First-principles data

V$_2$OF$_5$ (P1)
functional: r2SCAN+U
vanadium 3d occupation number per atom: 2.9
occupied V 3d band centre relative to the VBM: -3.14 eV
oxygen 2p occupation number per atom: 4.6
occupied O 2p band centre relative to the VBM: -3.90 eV
fluorine 2p occupation number per atom: 5.6
occupied F 2p band centre relative to the VBM: -4.98 eV

AgBi2F11 (Ibam)
functional: r²SCAN
fluorine 2p occupation number per atom: 5.6
band center ε_2p − E$_F$ of occupied F states: -3.04 eV